Calculated properties

PET-MAD-S 1.6+D3(BJ) (machine-learned potential) run on rutile tin dioxide (#136) finished: lowest zone-centre optic mode frequency (negative when imaginary) = 110.5 cm^-1
r2SCAN+rVV10 run on AsP₅ (#8), at 300 K finished: v_median of heat carriers along the axis of largest κ = 2.6 km s⁻¹, median phonon scattering time for heat-carrying modes in the direction of best heat conduction = 22 ps
r²SCAN run on TlPdDy (#189) finished: V_zz at the Tl nucleus = -18.7 ×10²¹ V/m², asymmetry parameter of the electric field gradient at Tl = 0.34
WC run on Mg3ZnO4 (P-6m2), +3% uniaxial strain along [11-20] finished: calculated lowest direct band-gap energy E_dir = 2.574 eV
r2SCANh run on Al₂GaS₃ (#12) finished: calculated VBM–CBM gap = 2.72 eV
r²SCAN run on BeB₁₂C₂ (#166) finished: Pugh's ratio B/G = 1.27, v_l = 13.9 km s⁻¹, transverse sound velocity = 8.61 km s⁻¹, average sound velocity = 9.50 km s⁻¹, T_D = 1450 K, minimum lattice thermal conductivity κ_min = 4.6 W/(m K)
r2SCAN+rVV10 run on MnCuNaTe₂ (#156) finished: shortest Mn–Te distance = 2.63 angstrom, shortest Cu–Te distance = 2.68 angstrom, shortest Na–Te distance = 3.12 angstrom
HSE06 run on WTaZnN₃ (#160) finished: calculated smallest direct band-gap energy E_g,dir = 0.16 eV
r2SCANh run on MgCa₅Se₆ (#8) finished: calculated VBM–CBM gap = 4.05 eV
r2SCAN + SOC run on sodium disulfate (#2), valence-band holes (remark: The holes are so heavy that they may hop rather than move in bands, which the calculation assumes) finished: maximum power factor per unit relaxation time (PF/τ) at 300 K = 4.6 ×10¹⁰ W/(m K² s), maximum power factor per unit relaxation time (PF/τ) at 600 K = 4.4 ×10¹⁰ W/(m K² s), maximum power factor per unit relaxation time (PF/τ) at 900 K = 3.9 ×10¹⁰ W/(m K² s)
r2SCAN + SOC run on indium(III) telluride (#109) finished: undoped electrical conductivity over relaxation time at 900 K = 0.0021 ×10¹⁸ per Ω m s
Boltzmann equation in r2SCAN+rVV10 run on wurtzite MgS (P63mc), temperature: 300 finished: isotropic average of the lattice thermal conductivity tensor at 300 K (Boltzmann transport, r2SCAN meta-GGA) = 38.70 W/(m K), minimum over directions of the lattice thermal conductivity (LTC) at 300 K using r²SCAN with a dispersion correction = 37.8 W/(m K), r2SCAN Boltzmann-transport lattice thermal conductivity anisotropy (highest/lowest direction) at 300 K = 1.07, mean phonon Γ/ω at 300 K (r2SCAN BTE) = 0.66 %, off-diagonal share of the lattice thermal conductivity at 300 K from r2SCAN Boltzmann transport = 0.20 %
r2SCAN+rVV10 run on VTe₄ (101) surface (#124), terminated by Te over Te and V finished: energy of occupied surface states above the valence band maximum = 0.11 eV, direction-averaged surface stress (tensile positive) = 0.3 N/m
PBEsol+DMFT run on chi-Co₃W, Bi substitutional on Co (BiCo), 1 in 18 finished: largest lasting magnetic moment of any d shell in the paramagnetic regime = 0.283 μ_B, largest instantaneous d-shell magnetic moment = 1.485 μ_B
r2SCAN+rVV10 run on ZrN (100) (Fm3̄m) covered by SiO₂ (001) (I4̄2d) (distorted by relaxation) (remark: this method missed its lab check) finished: optical dielectric constant of the film along the surface normal = 2.25
r2SCAN+rVV10 run on CeLa₃Cs₄S₈ (#166) finished: shortest Ce–S distance = 2.89 angstrom, shortest La–S distance = 2.91 angstrom, shortest Cs–S distance = 3.52 angstrom
r2SCAN + SOC run on VPd14Pt (P4/mmm) finished: orbital moment of V for c-axis magnetisation = -0.006 μ_B, orbital moment of Pt for c-axis magnetisation = 0.127 μ_B, orbital magnetic moment of vanadium with spins along [110] = 0.030 μ_B, orbital magnetic moment of platinum with spins along [110] = 0.146 μ_B
r²SCAN run on AgGdGe (#189) finished: V_zz at the Gd nucleus = 7.26 ×10²¹ V/m², asymmetry parameter of the electric field gradient at Gd = 0.43, magnitude of C_Q(Gd) = 223 MHz, highest Gd NQR frequency = 115 MHz, V_zz at the Ag nucleus = -1.58 ×10²¹ V/m², asymmetry parameter of the electric field gradient at Ag = 0.34
r2SCAN+U run on La2CoInO6 (P21/c) finished: ⟨V_Bader⟩(La) = 17.6 Å3, ⟨V_Bader⟩(Co) = 7.3 Å3, ⟨V_Bader⟩(In) = 10.7 Å3, ⟨V_Bader⟩(O) = 12.0 Å3
r²SCAN run on ZrTl₃F₇ (#160) finished: Pugh's ratio B/G = 3.28, v_l = 2.58 km s⁻¹, transverse sound velocity = 1.20 km s⁻¹, average sound velocity = 1.35 km s⁻¹, T_D = 151 K, minimum lattice thermal conductivity κ_min = 0.39 W/(m K)
r²SCAN run on Rh₃LaAs (#107) finished: V_zz at the La nucleus = 1.40 ×10²¹ V/m², asymmetry parameter of the electric field gradient at La = 0.00, magnitude of C_Q(La) = 6.99 MHz, highest La NQR frequency = 1.50 MHz, V_zz at the As nucleus = -8.65 ×10²¹ V/m², asymmetry parameter of the electric field gradient at As = 0.00
r2SCAN + SOC run on MoSi2-type Al₂Os, electrons as charge carriers (remark: The undoped crystal's own electrons and holes change the coefficient by 10 μV/K or more up to 10¹⁹ per cm³ at 600 K and up to 10²⁰ at 900 K, and the second set's often at heavier doping and lower temperature too. Those values, of which some even have their sign reversed, hang on the gap, and on giving electrons and holes the same relaxation time. HSE06 gives these bands a gap of 1.05 eV) finished: Seebeck coefficient α for a doping density of 1e+18/cm³ at 600 K = -183 μV K⁻¹, Seebeck coefficient α for a doping density of 1e+19/cm³ at 600 K = -471 μV K⁻¹, Seebeck coefficient α for a doping density of 1e+20/cm³ at 600 K = -292 μV K⁻¹, Seebeck coefficient α for a doping density of 1e+21/cm³ at 600 K = -138 μV K⁻¹
r2SCAN+rVV10 run on Al₃Cu₂CoZrHf₂ (110) surface (#38), 5.6 Å film (remark: doubtful: it includes the strain energy of another functional's geometry) finished: specific surface energy = 2.58 J m⁻²
r2SCAN+rVV10 with HSE06 band edges run on molybdenum(VI) oxide-II, Cl substitutional on O (ClO), site 2e at 0.23 0.25 0.45, in equilibrium with the phases into which the crystal would decompose (remark: further charges may be stable) finished: E_form at the VBM (q = +1) = -0.32 eV, E_form at the VBM (q = 0) = 1.83 eV